Simulation summary

HSE06 hybrid DFT run on Na4AuHCl2 in P2/m, #10 finished: conventional cell volume = 181.1 Å³, number of formula units Z = 1
PET-OMat-S (machine-learned potential) run on lead cadmium sulfide (Pb3CdS4) in R-3m, #166 finished: unit cell volume (hexagonal axes, 24 atoms) = 609.5 Å³
SCAN run on C15 CaPd2 in Fd-3m, #227 finished: unit-cell volume = 445.1 Å³, number of atoms in the cell = 24
r²SCAN+rVV10 run on lanthanum yttrium tantalum sulfide (LaYTa2S8) in Cm, #8 finished: volume of the conventional unit cell = 555.9 Å³, number of atoms in the cell = 24, volume per atom = 23.16 Å³
r²SCAN+rVV10 run on Rb2Ge2Se5 in Cmcm, #63 finished: unit cell volume (Z = 8) = 2478 Å³
HSE06 hybrid DFT run on neodymium orthoferrite in Pnma, #62 finished: unit cell volume (Z = 4) = 237.0 Å³
r2SCAN meta-GGA run on HfPdAl in P-62c finished: cell volume V (Z = 6) = 311.0 Å³
HSE06 hybrid DFT run on Na2AgAs in Cmcm finished: conventional cell volume (Z = 4) = 371.5 Å³